Q: What does r2SCAN meta-GGA give for Sc2WO5 (space group Pbca)?
A: The unit-cell volume (Z = 8) is 720.0 Å³.

Q: What does r2SCAN meta-GGA give for Sr₂RhNbO₆ (space group #11)?
A: The cell volume (20 atoms) is 251.2 Å³.

Q: What does r2SCAN+rVV10 give for In₄SbTe₃ (space group #139)?
A: The unit-cell volume is 464.6 Å³ and the number of atoms in the cell is 16.

Task: estimate the GGA-PBE result for ScBN₂ (space group #156).
Answer: unit cell volume 41.20 Å³ and number of atoms in the cell 4

Q: What does DFT-LDA give for RuPt (space group P-3m1)?
A: The conventional cell volume is 56.12 Å³, the number of formula units Z is 2 and the volume per atom is 14.03 Å³.

Q: What does r2SCAN+rVV10 give for alpha-LiAlO2 (space group R-3m)?
A: The conventional cell volume (hexagonal axes) is 95.16 Å³ and the number of atoms in the cell is 12.

Task: estimate the r2SCANh result for SrCaMgP₂ (space group #156).
Answer: unit cell volume (Z = 1) 129.9 Å³

Q: What does PET-OMAD-S+D3(BJ) (machine-learned potential) give for MgSiO3 (space group C2/m)?
A: The unit cell volume (Z = 4) is 196.5 Å³.

Q: What does PET-OMat-S (machine-learned potential) give for Sr4In2Zn6Sn3Ge5 (space group Fmm2)?
A: The cell volume V is 1924 Å³ and the number of formula units Z is 4.

Task: estimate the GGA-PBEsol result for Sb₂SeSTe (space group #9).
Answer: unit cell volume (20 atoms) 577.8 Å³ and volume per atom 28.89 Å³

Task: estimate the WC result for Na₂AgAuSe₂ (space group #187).
Answer: volume of the conventional unit cell (6 atoms) 135.1 Å³ and volume per atom 22.52 Å³

Task: estimate the GGA-PBEsol result for AuCu (space group #51).
Answer: unit cell volume (Z = 2) 56.81 Å³

Q: What does PET-OMat-S (machine-learned potential) give for Mg2Cd2S3Te (space group Cmmm)?
A: The cell volume is 347.2 Å³ and the number of formula units Z is 2.

Task: estimate the SevenNet-0+D3(BJ) (machine-learned potential) result for C₅H₁₀N₂S₂ (space group #15) (remark: doubtful: it relaxed to a cell whose proportions differ from the given one's by over 8%).
Answer: conventional cell volume 633.7 Å³, number of atoms in the cell 76 and volume per atom 8.338 Å³

Q: What does PBE+D3(BJ) give for LuAuH₂F₂ (space group #160)?
A: The unit-cell volume (hexagonal axes) is 262.7 Å³ and the number of atoms in the cell is 18.

Q: What does PET-OMat-S (machine-learned potential) give for Ca₂ZnSi (space group #225)?
A: The unit cell volume is 382.2 Å³ and the number of atoms in the cell is 16.

Q: What does r2SCAN+rVV10 give for ZrTiSb (space group #139)?
A: The unit cell volume is 244.9 Å³ and the number of atoms in the cell is 12.

Task: estimate the MACE-MPA-0 (machine-learned potential) result for VCr₃ (space group #225).
Answer: unit cell volume (16 atoms) 193.6 Å³ and volume per atom 12.10 Å³

Task: estimate the r2SCAN+U result for RaGdCuO2(BO3) (space group P4bm).
Answer: volume of the conventional unit cell 230.9 Å³ and number of formula units Z 2

Task: estimate the r2SCANh+SOC result for RbNaZn2P2 (space group P-3m1).
Answer: unit cell volume (6 atoms) 137.2 Å³ and volume per atom 22.86 Å³

Task: estimate the BLYP result for NbFeSb half-Heusler.
Answer: cell volume 221.3 Å³ and number of formula units Z 4

Q: What does MACE-MPA-0 (machine-learned potential) give for Ge₃Si₃N₈ (space group #6)?
A: The unit cell volume is 162.1 Å³, the number of formula units Z is 1 and the volume per atom is 11.58 Å³.

Task: estimate the r2SCAN meta-GGA result for K2MnSe2 (space group Ibam).
Answer: volume of the unit cell 601.0 Å³, number of formula units Z 4 and volume per atom 30.05 Å³

Q: What does r2SCAN+U give for SrLaNiRuO₆ (space group #146)?
A: The unit cell volume (hexagonal axes, 30 atoms) is 363.9 Å³.